[r²SCAN] monoclinic NbInO4 [C2/m], temperature: 600 K: phonon thermal conductivity = 3.5 W/(m·K), lattice thermal conductivity κ_l in the absence of isotopic disorder = 3.5 W/(m·K), lattice thermal conductivity at a grain size of 100 nm = 2.8 W/(m·K), lattice contribution to the thermal diffusivity = 1.3 mm²/s, C_V per unit volume = 2.67 MJ/(m³ K), anharmonic linewidth/frequency (heat-capacity-weighted, %) = 5.7
[PBEsol+DMFT] monoclinic Pd8Pt11FeMg8 [Cm]: maximum PM-phase persistent d-shell moment = 2.795 μ_B, maximum instantaneous local moment of a d shell = 2.925 μ_B